DFT results

r2SCAN run on Tl3OsF8 [P63mc], 189Os Mössbauer spectrum finished: osmium isomer shift δ_IS (rel. to Ir-189 source) = 0.29 mm/s
r2SCAN run on Lu2OsPd [P4/mmm], 189Os Mössbauer spectrum finished: osmium isomer shift δ_IS (rel. to Ir-189 source) = -0.80 mm/s
r2SCAN+rVV10 run on Fe2OsCl8 [P1], 189Os Mössbauer spectrum finished: osmium isomer shift δ_IS (rel. to Ir-189 source) = 1.39 mm/s